Formula; Symmetry; Theory; Result
CuPtLa; P-6m2; r2SCAN meta-GGA; "Fermi-level DOS including spin-orbit effects 0.60 per eV per atom; binding energy per atom relative to free atoms (SOC included) 5.07 eV/atom"
Hf3Zr2Sb2; C2/m; r2SCAN meta-GGA; Fermi-level DOS including spin-orbit effects 0.75 per eV per atom